DFT results

r2SCAN+rVV10 predicts that Cs3Ag3Sb2 (R-3m) has a unit cell volume (hexagonal axes) of 869.0 Å³ and a number of atoms in the cell of 24.